First-principles data

cubic La3BiO (Pm-3m); Meep, on r2SCAN+rVV10; contrast of the mask's dense lines 93.2 %; mask's difference in best focus between two pitches 13.4 nm
orthorhombic ordered Ta0.5Nb0.5As (Imm2); Meep, on r2SCAN; contrast of the mask's dense lines 94.0 %; mask's difference in best focus between two pitches 5.3 nm
orthorhombic In2Ge3Bi2 (Pnnm); Meep, on r2SCAN+rVV10; contrast of the mask's dense lines 93.0 %; mask's difference in best focus between two pitches 17.1 nm